- tetragonal KAgCl2 (potassium silver chloride) (I4_1/amd, no. 141): r2SCAN+rVV10 unit cell volume (Z = 4) 406.7 Å³
- cubic V6MoSi (vanadium molybdenum silicide) (Pm-3, no. 200): OFR2 unit cell volume (Z = 1) 106.0 Å³
- tetragonal intermetallic TaFe2Al (P4/mmm, no. 123): DFT (PBEsol) unit cell volume (Z = 1) 50.61 Å³, volume per atom 12.65 Å³
- roquesite (CuInS2): DFT (PBE) unit-cell volume (16 atoms) 349.6 Å³, volume per atom 21.85 Å³
- tetragonal B2NAs (I-42d, no. 122): DFT (PBEsol) conventional cell volume (16 atoms) 147.5 Å³, volume per atom 9.221 Å³
- cubic TiSi2 (titanium silicide) (Fm-3m, no. 225): PET-OMat-S (machine-learned potential) unit-cell volume (12 atoms) 209.4 Å³
- rhombohedral Zn3HgSeTe3 (R3m, no. 160): Stillinger-Weber (force field) unit cell volume (hexagonal axes, 24 atoms) 673.4 Å³
- IrPdNi2Si2 (P4mm): vdW-DF-cx conventional cell volume (6 atoms) 74.83 Å³, volume per atom 12.47 Å³
- Ta3Rh (Pm-3n): DFT-LDA unit cell volume 129.7 Å³, number of formula units Z 2
- orthorhombic intermetallic SrCaPt2Zn (Imm2, no. 44): r2SCAN+rVV10 cell volume V 218.1 Å³, number of formula units Z 2, volume per atom 21.81 Å³
- rhombohedral In4AlAs4Sb (R3m, no. 160): DFT-LDA unit cell volume (hexagonal axes) 831.0 Å³, number of formula units Z 3
- Al6P5As (Pmm2): GFN1-xTB (tight binding) volume of the unit cell (12 atoms) 257.4 Å³
- PaVO5 (Pbcm): r2SCAN+rVV10 unit-cell volume 373.5 Å³, number of atoms in the cell 28
- tetragonal intermetallic ScMn4Al8 (I4/mmm, no. 139): DFT (PBE) unit cell volume (Z = 2) 380.6 Å³
- monoclinic CsMoF6 (cesium molybdenum fluoride) (C2/m, no. 12): DFT (PBE) volume of the unit cell (16 atoms) 328.0 Å³, volume per atom 20.50 Å³
- NaCl-type HgTe: DFT (PBE) cell volume (8 atoms) 231.4 Å³, volume per atom 28.93 Å³